Calculated properties

Within r2SCAN+rVV10, Zr3TeCl7 (P3m1) is found to have a unit cell volume (Z = 1) of 305.1 Å³ and a volume per atom of 27.74 Å³.
Au3 Ca2 P1 (R3̄m, rhombohedral) was studied in PBEsol, where its unit cell volume (hexagonal axes) equals 354.9 Å³ and its number of formula units Z equals 3.
Within r2SCAN, ScAuAgGa (F-43m) is found to have a unit cell volume (Z = 4) of 280.6 Å³.
Cu1 Mo2 Rh1 (I4/mmm, tetragonal) was studied in r2SCAN, where its unit cell volume (Z = 2) equals 112.5 Å³.
Co1 Mn1 Si2 (P4/mmm, tetragonal) was studied in HSE06, where its unit cell volume (Z = 1) equals 40.66 Å³.
Within AM05, Al1 Ga1 In2 N4 (I4̄, tetragonal) is found to have a unit cell volume of 211.2 Å³ and a number of formula units Z of 2.
Within r2SCAN, MgMnB4 (Pbam) is found to have a unit cell volume (Z = 4) of 208.6 Å³.
Nb3 O8 V1 (P2/m, monoclinic) was studied in PBE, where its unit cell volume (12 atoms) equals 139.4 Å³ and its volume per atom equals 11.62 Å³.